Calculated properties

YScAgZn intermetallic (F-43m)
functional: r²SCAN
color coordinate L*: 70
a*: 6
b* value: 13
colour coordinate C* (CIELAB): 14

TiRhPdIn intermetallic (F-43m)
functional: r²SCAN
color coordinate L*: 73
a*: 6
b* value: -6
colour coordinate C* (CIELAB): 8

Ti<sub>2</sub>Ir<sub>3</sub>Ga<sub>2</sub> intermetallic (R-3m)
functional: r²SCAN
color coordinate L*: 74
a*: 2
b* value: -2
colour coordinate C* (CIELAB): 3

AgNTe<sub>2</sub> (Cmmm)
functional: r2SCAN+rVV10
color coordinate L*: 80
a*: -9
b* value: 14
colour coordinate C* (CIELAB): 17

HfTiCu intermetallic (I4mm)
functional: r²SCAN
color coordinate L*: 81
a*: -1
b* value: 0.00
colour coordinate C* (CIELAB): 1

Rh<sub>8</sub>Al intermetallic (I4/mmm)
functional: r²SCAN
color coordinate L*: 90
a*: -1
b* value: 3
colour coordinate C* (CIELAB): 3

titanium nickel carbide (TiNiC) (P-62m)
functional: r²SCAN
color coordinate L*: 73
a*: 3
b* value: -3
colour coordinate C* (CIELAB): 5

rhodium silicide (Rh<sub>3</sub>Si) (Pnma)
functional: r²SCAN
color coordinate L*: 82
a*: 2
b* value: 1
colour coordinate C* (CIELAB): 2

Ca<sub>2</sub>Cu<sub>2</sub>Ga<sub>3</sub> intermetallic (C2/m)
functional: r²SCAN
color coordinate L*: 83
a*: -3
b* value: 6
colour coordinate C* (CIELAB): 7

TiMoZn4 (F-43m)
functional: r²SCAN
color coordinate L*: 80
a*: 1
b* value: 0.00
colour coordinate C* (CIELAB): 1

ordered CaIn<sub>1.5</sub>Ga<sub>0.5</sub> (P3m1)
functional: r²SCAN
color coordinate L*: 86
a*: 0.00
b* value: 3
colour coordinate C* (CIELAB): 3

HfRuSn intermetallic (Pnma)
functional: r²SCAN
color coordinate L*: 76
a*: 1
b* value: 3
colour coordinate C* (CIELAB): 3

Y5ScAl6 (Immm)
functional: r²SCAN
color coordinate L*: 82
a*: -1
b* value: 1
colour coordinate C* (CIELAB): 1

ScHf4Zr3N8 (R-3m)
functional: r²SCAN
color coordinate L*: 96
a*: -3
b* value: 10
colour coordinate C* (CIELAB): 11

Sc<sub>2</sub>PdZn intermetallic (P4/mmm)
functional: r²SCAN
color coordinate L*: 71
a*: 9
b* value: 8
colour coordinate C* (CIELAB): 12

MoPt<sub>6</sub>Al intermetallic (P4/mmm)
functional: r²SCAN
color coordinate L*: 83
a*: -1
b* value: -1
colour coordinate C* (CIELAB): 1

YScNiPt intermetallic (F-43m)
functional: r²SCAN
color coordinate L*: 73
a*: 2
b* value: 15
colour coordinate C* (CIELAB): 15

ZrPt<sub>4</sub> intermetallic (Imma)
functional: r²SCAN
color coordinate L*: 81
a*: 0.00
b* value: 2
colour coordinate C* (CIELAB): 2

ytterbium copper arsenide (Yb<sub>2</sub>Cu<sub>4</sub>As<sub>3</sub>) (P-62m)
functional: r²SCAN
color coordinate L*: 71
a*: -3
b* value: -5
colour coordinate C* (CIELAB): 6

Zr<sub>2</sub>Pd<sub>2</sub>In intermetallic (P4/mbm)
functional: r²SCAN
color coordinate L*: 78
a*: -2
b* value: 1
colour coordinate C* (CIELAB): 2

TaFeGa intermetallic (Imma)
functional: r²SCAN
color coordinate L*: 77
a*: 2
b* value: 3
colour coordinate C* (CIELAB): 3

Ca<sub>2</sub>YGa<sub>4</sub> intermetallic (Immm)
functional: r²SCAN
color coordinate L*: 77
a*: -2
b* value: 6
colour coordinate C* (CIELAB): 7

Er<sub>5</sub>Tl<sub>3</sub> intermetallic (I4/mcm)
functional: r²SCAN
color coordinate L*: 74
a*: 5
b* value: 19
colour coordinate C* (CIELAB): 20

MgPdAl intermetallic (Imma)
functional: r²SCAN
color coordinate L*: 82
a*: 0.00
b* value: 4
colour coordinate C* (CIELAB): 4

ordered Mg<sub>2.5</sub>Zn<sub>0.5</sub>Rh<sub>2</sub> (P4/mmm)
functional: r²SCAN
color coordinate L*: 85
a*: -1
b* value: 10
colour coordinate C* (CIELAB): 10

Sr3Ga2Ge4 (C2/m)
functional: r²SCAN
color coordinate L*: 69
a*: -2
b* value: -4
colour coordinate C* (CIELAB): 4

LaZnAsN (R3m)
functional: r²SCAN
color coordinate L*: 59
a*: 18
b* value: 27
colour coordinate C* (CIELAB): 32

Ag6GaSn (P4/mmm)
functional: r²SCAN
color coordinate L*: 91
a*: 2
b* value: 20
colour coordinate C* (CIELAB): 20

NiAs-type iron mononitride
functional: r²SCAN
color coordinate L*: 80
a*: 1
b* value: 4
colour coordinate C* (CIELAB): 4

CaPdPtAl<sub>5</sub> intermetallic (Imm2)
functional: r²SCAN
color coordinate L*: 79
a*: 1
b* value: -2
colour coordinate C* (CIELAB): 2

RhPdCuZn intermetallic (F-43m)
functional: r²SCAN
color coordinate L*: 80
a*: 2
b* value: -1
colour coordinate C* (CIELAB): 2

La2Ni5Zn5 (Pmmm)
functional: r²SCAN
color coordinate L*: 77
a*: 3
b* value: 1
colour coordinate C* (CIELAB): 4